DFT results

With r²SCAN+rVV10, we obtain for AlTa2Te4 (P2_1/c, No. 14) an elastic constant C11 of 147 GPa, an elastic constant C12 of 39.2 GPa, an elastic constant C13 of 7.7 GPa, an elastic constant C22 of 165 GPa, an elastic constant C23 of 7.6 GPa and an elastic constant C33 of 37.7 GPa.